According to r²SCAN, orthorhombic Ti3CrAl2 intermetallic (#65) has a Ti 3d PDOS per atom integrated over occupied states of 2.9, an occupied Ti 3d band center relative to the Fermi level of -1.75 eV, a Cr 3d PDOS per atom integrated over occupied states of 5.3, an occupied Cr 3d band center relative to the Fermi level of -1.36 eV, an Al 3p PDOS per atom integrated over occupied states of 2.5 and an occupied Al 3p band center relative to the Fermi level of -2.97 eV.

At the r²SCAN level, hexagonal K4MgCdSn2 intermetallic (#187) shows an average volume per atom of 36.2 Å³ per atom.

According to r2SCAN+rVV10 shifted to the HSE06 gap, triclinic C24H28N4O4 (#2) has a zero-frequency electronic refractive index of 1.77, an optical permittivity ε_opt of 3.15, a refractive index at 589 nm of 1.83, a birefringence in the long-wavelength limit of 0.350, a double refraction for 589 nm light of 0.416 and a νd of 17.

At the GGA-PBEsol level, substitutional Pd on the Ir site in hexagonal Y3Ir2RhZn3 intermetallic (#189) (dopant: Pd, 25%) shows a DOS within ~0.4 eV of EF of 0.539 states/eV per atom.